MnPt2PdCo2 [P4mm]
functional: rVV10
cell volume (6 atoms): 83.59 Å³

δ-Y2S3 [P21/m]
functional: LDA
unit cell volume: 672.9 Å³
number of formula units Z: 6